DFT results

crystal, symmetry, system, functional, displacement of surface neodymium atoms away from the middle of the slab [Å]
orthorhombic AlAuNd (100) surface, Pnma, "top layer Nd, then Al", r2SCAN, -0.28